DFT results

HSE06 run on YBiO2S (space group P2_1/m) finished: calculated least direct gap = 3.58 eV, calculated band gap with spin-orbit coupling = 2.72 eV, calculated least direct gap with spin-orbit coupling = 3.10 eV
PET-OMat-S (machine-learned potential) run on Pt3Ni2 (space group C2/m), on the lattice of Rh3Ni2 finished: lowest optical phonon at the zone centre (negative if imaginary) = 121.0 cm⁻¹
r2SCAN run on Hg2OsF8 (space group P-1) finished: calculated band gap = 0.5 eV
r2SCAN run on Fe5CoGe6(010) (space group P2/m), 4 Ge termination above Fe5CoGe2 finished: work function = 4.9 eV
r2SCAN run on Ti6PdGe (space group Pm-3) finished: states at the Fermi level per eV per atom of its element (Ti 3d) = 1.22, states at the Fermi level per eV per atom of its element (Pd 4d) = 0.13, states at the Fermi level per eV per atom of its element (Ge 4s) = 0.014, states at the Fermi level per eV per atom of its element (Ge 4p) = 0.18
r2SCAN run on InGaZnO4 (space group P2/m), N on O's site next to Zn on Ga's site, an ordered alloy (remark: the host may rearrange around N_O–Zn_Ga(+4); N_O–Zn_Ga(+4) may not be converged; N_O–Zn_Ga(+3) may not be converged) finished: transition level above valence band (+4/+3) = -0.31 eV
r2SCAN+rVV10 run on BaAgScTe3 (space group Cmcm) finished: hole mass (along a) = 0.20 m_e, hole mass (along c) = 0.59 m_e, hole mass (along b) = 0.86 m_e
HSE06 run on ε-Ag2V4O11 (space group C2/m), V vacancy, site 4i at 0.15 0 0.15 (remark: further charges may be stable) finished: transition level above valence band (+1/-1) = 0.21 eV, transition level below conduction band (+1/-1) = 1.68 eV
B3LYP run on MgCd2Hg2Te5 (space group R3m) (remark: doubtful: the k-mesh, or the interpolation on it, may be too coarse) finished: calculated band gap = 1.1 eV
r2SCAN run on Sc3Zn (space group P63/mmc) finished: nearest neighbours (Sc–Sc) = 3.02 Å, nearest neighbours (Sc–Zn) = 3.07 Å
SCAN run on wurtzite ZnO finished: lattice constant a = 3.230 Å, lattice constant c = 5.206 Å [lab value: a = 3.249, c = 5.205 Å (wurtzite, synthetic)]
r2SCAN with HSE06 band edges run on Ca3Al2O6 (space group I4/mmm), native Al interstitial (Al_{i}) (remark: further charges may be stable) finished: zero phonon line (hole capture at charge +2) = 3.22 eV, relaxation energy (hole capture at charge +2) = 1.21 eV, mean phonon energy (hole capture at charge +2) = 71 meV, lower bound on the Huang Rhys factor (hole capture at charge +2) = 17.1, classical barrier to nonradiative capture (hole capture at charge +2) = 0.83 eV, emission peak if radiative (hole capture at charge +2) = 2.00 eV
r2SCAN+rVV10 run on CuPS(10-10) (space group P6_1) (remark: may be polar) finished: surface energy = 0.8 J/m²
r2SCAN run on Ta2Nb5W5 (space group C2/m) finished: elastic constant (C46) = 0.3 GPa
r2SCAN+U run on KSrNpO4 (space group I4mm) finished: volume = 17 Å³ per atom
r2SCAN run on Li2Cu3SbO8 (space group R-3) finished: energy above hull = 35 meV/atom, cohesive energy = 4.08 eV/atom, density = 4.95 g/cm³, formation energy with spin-orbit coupling = -1.213 eV/atom